Simulation summary

| compound | symmetry | case | theory | remark | result |
|---|---|---|---|---|---|
| ScRhPdSb | F-43m | - | r2SCAN | - | second-order elastic constant C11 151 GPa; second-order elastic constant C12 145 GPa; second-order elastic constant C44 54.2 GPa |
| Tl2ZrBr4Cl2 | C2/m | - | HSE06 | - | theoretical Eg 3.66 eV |
| CdZnBr4 | I41cd | - | r2SCAN+rVV10 | - | density 4.50 g/cm^3; formation energy ΔEcp relative to the most competing phases 47 meV atom⁻¹; E_coh 2.47 eV per atom |
| RuS | P4/nmm | - | r2SCAN+rVV10 | - | DOS(EF) 0.29 per eV per atom |
| HfNbSi | Ima2 | - | revTPSS | - | theoretical Eg 0.00 eV |
| MgSc2GeO6 | P-6m2 | - | PBEsol | - | CBM effective mass 0.64 m₀ |
| Pr3InO | Pm-3m | - | r2SCAN | - | L* (CIELAB colour) 82; color coordinate a* -2; CIELAB yellow-blue coordinate b* 3; CIELAB chroma C* 3 |
| Rb2Cr2GeSe6 | C2/m | - | r2SCAN+rVV10 | - | effective electron mass in the b direction 1.0 m₀; me* at 2° from a 1.1 m₀; conduction-band effective mass at 2° from the normal to the (001) plane 11 m₀ |
| F-43m CdTe(110) on I-42m Ag2BaGeS4(001) | - | - | r2SCAN+rVV10 | - | work of separation W_sep 0.40 J/m^2; shortest interatomic distance across the interface 2.65 Å; interface dipole 0.10 eV |
| BaCo3O6 | C2/m | - | r2SCAN+U | - | mh* along b 3.2 m₀; hole eff. mass (17° from c) 4.0 m₀; effective hole mass along a direction tilted 17° from the normal to the b–c plane 14 m₀ |
| Mg6ZnMnO8 | P4/mmm | - | r2SCAN+U | - | MFP above which phonons contribute half of κL at 300 K from the Boltzmann transport equation with r²SCAN+U 162.0 nm; four-phonon scattering fraction for heat-carrying modes at 300 K from the Boltzmann transport equation with r2SCAN+U 6.3 % |
| ThNi2H2 | P6/mmm | - | r2SCAN | - | Th 6d partial density of states at the Fermi level per eV per Th atom 0.81; Th 5f partial density of states at the Fermi level per eV per Th atom 0.29; Ni 3d partial density of states at the Fermi level per eV per Ni atom 0.40; H 1s partial density of states at the Fermi level per eV per H atom 0.030 |
| As25Sb14Se61 glass | - | - | r2SCAN+rVV10 | a learned potential made the glass | harmonic specific heat at 100 K 0.215 J g⁻¹ K⁻¹; harmonic specific heat at 150 K 0.252 J g⁻¹ K⁻¹; harmonic specific heat at 200 K 0.270 J g⁻¹ K⁻¹; harmonic specific heat at 250 K 0.279 J g⁻¹ K⁻¹; harmonic specific heat at 300 K 0.284 J g⁻¹ K⁻¹; harmonic specific heat at 400 K 0.290 J g⁻¹ K⁻¹ |
| CoNi2Zn | I4/mmm | - | PBEsol | - | volume 10.9 Å3/atom |
| Mn2IrPd5 | P4/mmm | double counting: fixed, bands: r2scan, kelvin: 600 | r2SCAN+DMFT at 600 K with a fixed double counting | - | proportion of states on the magnetic ions at the poorer edge of the DMFT band gap, defined as 0 if the gap is absent or set by a broad band 0.00 %; mean persistent Mn moment (DMFT) 3.92 Bohr magnetons |
| Mg3ZrCd4 | P4/mmm | - | r2SCAN | - | enthalpy of formation -0.12 eV per atom |
| Ti2PdZn | I4/mmm | - | PET-OMat-S (machine-learned potential) | without LO-TO splitting | highest-frequency Γ mode without LO–TO splitting 254 1/cm |
| AlTaO4 | Pbcn | Al on Ta's site | r2SCAN with HSE06 band edges | further charges may be stable | E_ZPL (electron capture, initial charge -1) 3.19 eV; lattice relaxation energy for electron capture by the -1 charge state 1.25 eV; average phonon energy ⟨ħω⟩ for electron trapping at a defect of charge -1 68 meV; lower limit on the Huang–Rhys factor for electron capture by a center of charge -1 18.2; classical electron capture barrier for charge state -1 0.76 eV; photoluminescence peak energy for radiative recombination of a conduction-band electron with the defect in charge state -1 1.95 eV |
| Zn5Ga4Al2 | C2/m | - | r2SCAN | - | EFG Vzz (Al) 0.46 ×10²¹ V/m²; EFG asymmetry parameter η at the Al site 0.95; magnitude of e²qQ/h at the Al site 1.62 MHz; Al NQR frequency ν_NQR (highest line) 0.432 MHz |
| CaThRh4 | F-43m | - | r2SCAN | - | shortest Rh–Rh distance 2.66 Å; shortest Ca–Rh bond length 3.13 Å; shortest Th–Rh bond length 3.13 Å |
| ScPtAl4Ge2 | R-3m | - | r2SCAN | - | Sc 3d partial density of states at the Fermi level per eV per Sc atom 0.43; Pt 5d partial density of states at the Fermi level per eV per Pt atom 0.082; Al 3p partial density of states at the Fermi level per eV per Al atom 0.15; Ge 4s partial density of states at the Fermi level per eV per Ge atom 0.010; Ge 4p partial density of states at the Fermi level per eV per Ge atom 0.13 |
| PbTe2 | I4/mcm | - | r2SCAN+rVV10 | - | second-order elastic constant C11 63.0 GPa; second-order elastic constant C12 51.5 GPa; second-order elastic constant C13 28.7 GPa; second-order elastic constant C33 57.0 GPa; second-order elastic constant C44 22.2 GPa; second-order elastic constant C66 34.5 GPa |
| In4BP4Sb | R3m | under 3 GPa | LAK | doubtful | DOS near EF (about ±0.2 eV) 0.065 states/eV per atom |
| La2ScZn | Imm2 | - | r2SCAN | - | EFG Vzz (Sc) 2.86 ×10²¹ V/m²; EFG asymmetry parameter η at the Sc site 0.26; magnitude of e²qQ/h at the Sc site 15.2 MHz; Sc NQR frequency ν_NQR (highest line) 3.24 MHz; EFG Vzz (Zn) -1.02 ×10²¹ V/m²; EFG asymmetry parameter η at the Zn site 0.17 |